Bi<sub>3</sub>SbS<sub>8</sub> in Cm by HSE06+D3 => cell volume 578.9 Å³, number of formula units Z 2
WMoS<sub>2</sub>Te<sub>2</sub> in P3m1 by PBE+D3(BJ) => cell volume 122.1 Å³, number of formula units Z 1
Sr2Cr3O5 in Cmmm by r2SCAN => unit cell volume (Z = 2) 281.8 Å³, volume per atom 14.09 Å³
MoCu<sub>3</sub> in Pmmm by PBEsol => unit cell volume 50.12 Å³, number of atoms in the cell 4
GeSi<sub>3</sub> in I-42d by PBEsol => unit-cell volume (16 atoms) 330.1 Å³
B2 AuZn by PBE+D3(BJ) => volume of the conventional unit cell (2 atoms) 30.95 Å³
TaMoCo<sub>5</sub>Ru in P4/mmm by PBEsol => cell volume (8 atoms) 94.64 Å³, volume per atom 11.83 Å³
Ba4NiO6 in R-3c by r²SCAN+U => volume of the unit cell (hexagonal axes) 1114 Å³, number of formula units Z 6, volume per atom 16.88 Å³